Calculations on LuCdCCl in P-3m1 with r2SCAN+D4 with independent particles and r2SCAN+D4's gap, where absorption reaches 1 per μm yield a photon energy at α = 1 × 10⁴ cm⁻¹ of 1.82 eV.
Calculations on rhombohedral Li6SbBi in R-3m, rhombohedral (biaxially strained by +1% in the (0001) plane, cell otherwise fixed) with DFT (PBEsol) yield an effective mass of electrons of 0.35 m₀.